PBEsol gives tetragonal Nb$_4$FeP in #124 a bulk modulus of 210 GPa.
r2SCAN gives triclinic KNa$_2$MnGa$_2$O$_6$(OH)$_4$ in #1 a bulk modulus of 33 GPa.